DFT results

Formula & Symmetry & System & observed & Method & Remark & Result \\
\hline
B1 ZnS & - & - & - & LDA & - & near-Fermi-level density of states (DOS, window half-width ≈ 0.4 eV) 0.301 states/eV per atom \\
CsCeSiS4 & #62 & - & CsCeSiS4 (orthorhombic): density 3.656 g/cm³ (single crystal, X-ray density) & r2SCAN+rVV10 & - & energy above hull (E_hull) 0.0 meV/atom; cohesive energy E_c 4.87 eV/atom; density ρ 3.72 g/cm3 \\
InSbS & Cm & at 300 K & - & r2SCAN+rVV10 & - & lattice thermal conductivity κ_L in the a direction 3.5 W/m-K; κ_L,b 6.8 W/m-K; κ_ph ∥ c 2.1 W/m-K \\
In2Ti2O7 (indium titanium oxide) & #12 & hydrogen interstitial & - & r2SCAN with HSE06 band edges & - & zero-phonon line energy E_ZPL for capture of a hole by the defect with charge 0 3.97 eV; lattice relaxation energy for hole capture by the 0 charge state 0.86 eV; mean phonon energy ħω for hole capture at q = 0 91 meV; Huang–Rhys factor (lower bound) for hole capture in the 0 charge state 9.5; classical barrier height E_b for nonradiative h⁺ capture at q = 0 2.80 eV; emission peak energy for radiative hole capture in charge state 0 3.11 eV \\
ZrSiP2 & #6 & - & - & RPA@r2SCAN & doubtful: it includes the strain energy of another functional's geometry & formation energy from the elements -0.83 eV/atom \\
Pu7O12 (plutonium oxide) & #148 & - & - & r2SCAN+U & - & spin contribution to the total magnetic moment with SOC 30.96 μB per formula unit \\
Eu-Ag-Mg compound Eu2AgMg & #38 & - & - & r2SCAN & doubtful: it relaxed to a cell whose proportions differ from the given one's by over 8% & softest optical mode frequency at q = 0 (negative if unstable) 61.21 cm-1 \\
ZrAl2Si (zirconium aluminum silicide) & #139 & - & - & LDA & - & near-Fermi-level density of states (DOS, window half-width ≈ 0.2 eV) 0.425 states/eV per atom; average band velocity magnitude at E_F 5.068 10⁵ m/s; ħω_p (directional average) 4.847 eV; basal-plane Drude plasma energy ħω_p 4.482 eV; ω_p ∥ c 5.505 eV; product of resistivity and electron mean free path, averaged over directions 12.43 10⁻¹⁶ Ω m² \\
Ta2NbIr3 & Imma & 193Ir Mössbauer spectrum & - & r2SCAN & - & mean isomer shift δ with respect to metallic iridium 0.97 mm/s \\
Mg-Au-In compound Mg12AuIn3 & #123 & - & - & r2SCAN & - & real part of the relative permittivity at 633 nm -28; Im(ε) at 633 nm 14 \\
CsZnFe2Cl8 (cesium zinc iron chloride) & #12 & - & - & r2SCAN+U+rVV10 & - & calculated VBM–CBM gap 0.00 eV \\
Rh2InSn & P4/mmm & - & - & r2SCAN & - & reflectance trough wavelength 700 nm; reflectance at the dip 47 % \\
La-Ni compound La3Ni & #62 & - & - & r2SCAN+D4 & - & net spin moment 0.00 Bohr magnetons per atom \\
Sn3GeTe4 & R3m & Sn 3d core level, reference: white tin, in space group 141 & - & r2SCAN & - & core-level-to-VBM binding energy difference 485.73 eV; core-level shift 0.83 eV; initial-state term of the binding energy shift ΔE_B 0.46 eV; relaxation contribution to the binding energy shift 0.37 eV \\
K2(H6TeO6)(SeO4) & C2/c & - & - & r2SCAN & - & stiffness matrix element C44 19.1 GPa; stiffness matrix element C55 20.5 GPa; stiffness matrix element C66 6.2 GPa; stiffness matrix element C15 -3.2 GPa; stiffness matrix element C25 6.9 GPa; stiffness matrix element C35 4.2 GPa \\
EuYRh2B2N2 & #99 & - & - & r2SCAN & - & unscreened free-carrier plasma energy ħω_p 3.52 eV; minimum unscreened plasma energy over polarizations 2.28 eV; lowest plasmon excitation energy 13.31 eV; absorptance averaged over the solar spectrum in the opaque limit 52 %; visible light transmission (VLT) through a 10 nm film 35 %; width of the photon-energy range with hyperbolic dispersion 0.00 eV \\
Ru-In-Sn compound RuInSn2 & #63 & - & - & r2SCAN & - & average interband ε₂ between 800 and 2500 nm 22 \\
cubic CdS(110) with a tetragonal BaMoO4(001) overlayer, lattice match 2 & - & - & - & r2SCAN+rVV10 with HSE06 band edges & - & E_v(film) - E_v(substrate) -2.05 eV; E_c(film) - E_c(substrate) 1.36 eV \\
Rb2LiCoO4 & Fddd & - & - & HSE06 & - & calculated minimum direct band gap 2.38 eV \\
K2CaZr(C2O4)4·8H2O & I-4 & - & - & r2SCAN+rVV10 and r2SCAN & - & frequency of the most intense IR-active phonon 1694 cm-1; band strength A of the most intense IR absorption 5625 km/mol; summed IR intensity ΣI_IR 35275 km/mol; frequency of the highest polar LO mode 3665 cm-1 \\
La2TiO5 (lanthanum titanium oxide) & #14 & - & - & PBEsol & - & net spin moment 0.00 Bohr magnetons per atom \\
Sc3Mn2PdGe3 (scandium manganese palladium germanide) & #38 & (010)-oriented surface, 5.6-Å-thick slab & - & PBEsol & not the ground state & calculated VBM–CBM gap 0.00 eV \\
Ni-Pt-Zn-Sn compound NiPtZn3Sn2 & #194 & - & - & r2SCAN & - & incompressibility 118 GPa \\
CsMgScSe3 (cesium magnesium scandium selenide) & #11 & - & - & r2SCAN+rVV10 & - & electron band mass 1.10 mₑ \\